Computed values

intermetallic Y2PtCu3 [Pmm2, orthorhombic] by r2SCAN → permittivity at 633 nm (ε1) -7.5, permittivity at 633 nm (ε2) 9.9
intermetallic UAl [Pmma, orthorhombic] by r2SCAN → permittivity at 633 nm (ε1) -0.45, permittivity at 633 nm (ε2) 39
intermetallic MgPt6Ga8 [R-3, rhombohedral] by r2SCAN → permittivity at 633 nm (ε1) 6.2, permittivity at 633 nm (ε2) 14
intermetallic La3Pd2PtSn3 [P-62m, hexagonal] by r2SCAN → permittivity at 633 nm (ε1) 2.5, permittivity at 633 nm (ε2) 23
intermetallic YScAl2 [P4/mmm, tetragonal] by r2SCAN → permittivity at 633 nm (ε1) 1.3, permittivity at 633 nm (ε2) 30
SrPtIn5 [P4/mmm] by r2SCAN → permittivity at 633 nm (ε1) -17, permittivity at 633 nm (ε2) 23
intermetallic Mg3Rh2Zn4 [C2/m, monoclinic] by r2SCAN → permittivity at 633 nm (ε1) -0.45, permittivity at 633 nm (ε2) 17
CrMn3Co4 [I4/mmm] by r2SCAN → permittivity at 633 nm (ε1) -7.7, permittivity at 633 nm (ε2) 27
Y4AsS3 [Pm-3m, cubic] by r2SCAN → permittivity at 633 nm (ε1) -3.3, permittivity at 633 nm (ε2) 1.5
lanthanum gold gallium germanide La3AuGa3Ge2 [P-62m, hexagonal] by r2SCAN → permittivity at 633 nm (ε1) 1.6, permittivity at 633 nm (ε2) 28
calcium hafnium niobium nitride Ca3HfNb3N8 [R-3m, rhombohedral] by r2SCAN → permittivity at 633 nm (ε1) 9.8, permittivity at 633 nm (ε2) 0.87
intermetallic CaLaPtZn [Amm2, orthorhombic] by r2SCAN → permittivity at 633 nm (ε1) -8.0, permittivity at 633 nm (ε2) 11